Computed values

PBEsol+D3 predicts that tetragonal CsPbBr$_{3}$ has a conventional cell volume of 384.6 Å³, a number of atoms in the cell of 10 and a volume per atom of 38.46 Å³.

DFT-r2SCAN gives HfNF (space group R-3m) a cell volume V (hexagonal axes) of 206.1 Å³, a number of formula units Z of 6 and a volume per atom of 11.45 Å³.